DFT results

crystal; symmetry; case; method; result; experimental value
monoclinic B2S3; Cm, No. 8; -; r2SCAN; formation energy per atom -0.50 eV per atom; B2S3 (phase not stated): formation enthalpy -252.2 kJ/mol (298.15 K)
La2PtCu3Al4; P-4m2; -; r2SCAN; "elastic stiffness constant C11 159 GPa; elastic stiffness constant C12 45.9 GPa; elastic stiffness constant C13 79.2 GPa; elastic stiffness constant C33 121 GPa; elastic stiffness constant C44 43.8 GPa; elastic stiffness constant C66 29.0 GPa"; -
monoclinic AgBSe2; C2/c, No. 15; -; r2SCAN; incompressibility K 42.5 GPa; -
orthorhombic ZnAuCuNi; Pmmm, No. 47; -; PBEsol + spin-orbit coupling; "Eliashberg coupling constant λ 0.13; Σλ_ν/λ for the three lowest phonon branches (ν = 1–3) 37 %; T_c 0.00 K; T_c (anisotropic) 0.00 K; electronic heat capacity coefficient renormalised by electron-phonon coupling 2.7 mJ/(K² mol of formula units); sum of the spin-up and spin-down DOS at the Fermi energy 0.25 per eV per atom"; -
Y2Zn2Si3; Cmcm; -; r2SCAN; "per-atom electron population of the occupied Y(4d) states 2.5; centre of gravity of the occupied Y 4d states with respect to the Fermi energy -2.94 eV; per-atom electron population of the occupied Zn(3d) states 9.9; centre of gravity of the occupied Zn 3d states with respect to the Fermi energy -8.37 eV; per-atom electron population of the occupied Si(3p) states 3.3; centre of gravity of the occupied Si 3p states with respect to the Fermi energy -3.91 eV"; -
AgCuI2; I-42d; (112) surface; r2SCAN+rVV10; surface energy 0.24 J/m2; -
rhombohedral Sr2AsI; R-3m, No. 166; uniaxial ε_[1-100] = +3%, ε_⊥ = 0; optB88-vdW; calculated minimum vertical band gap 1.661 eV; -
rhombohedral Gd4Ba3O9; R32, No. 155; -; HSE06; "electronic dielectric constant 3.78; refr. index 1.94; birefringence δ 0.013; normal-incidence reflectivity from ε_∞ 0.103; electronic polarizability 32.5 Å³ per formula unit"; -
barium antimonate (11-20)/Cu2ZnSiTe4(001) junction; -; -; r2SCAN+rVV10 with HSE06 band edges; "barrier height for holes going from BaSb2O6 to Cu2ZnSiTe4 -3.94 eV; barrier height for electrons going from Cu2ZnSiTe4 to BaSb2O6 0.05 eV"; -
rhombohedral WS2; -; (0001) biaxial strain, ε_∥ = +2.4%, ε_⊥ = 0; rev-vdW-DF2; calculated minimum vertical band gap 1.567 eV; unstrained WS2 (3R, R3m): smallest direct gap 2.06 eV (77 K, A exciton transition energy, exciton binding not added)
AlVO3; P21/m; -; r2SCAN+U shifted to the HSE06 gap; "lowest photon energy with direct absorption coefficient α_dir ≥ 1 μm⁻¹ 3.58 eV; calculated onset–gap separation (E_onset − E_gap) 0.06 eV; lowest photon energy with direct absorption coefficient α_dir ≥ 10 μm⁻¹ 5.18 eV; absorption coefficient at 589 nm from direct transitions 0.00 per μm; ideal solar cell efficiency for a 0.5 μm thick absorber with direct absorption only 0.8 %"; -
monoclinic HgCu2GeTeS3; Cm, No. 8; -; r2SCAN; "zz component of the Cu electric-field-gradient tensor in its principal axis system 2.15 ×10²¹ V/m²; Cu-site field-gradient asymmetry parameter 0.34; size of the Cu NMR quadrupolar coupling C_Q 11.4 MHz; highest nuclear quadrupole resonance frequency of copper 5.83 MHz; zz component of the Ge electric-field-gradient tensor in its principal axis system -1.52 ×10²¹ V/m²"; -